Crystal  Functional  Remark  E<sub>a</sub>(H<sub>2</sub>* dissociation, r2SCAN) [eV]  E<sub>TS</sub>(H<sub>2</sub> dissociation, r²SCAN) [eV]
(111)-oriented MnP-type nickel monosilicide surface  r2SCAN  on (111), next to Ni  0.16  -0.50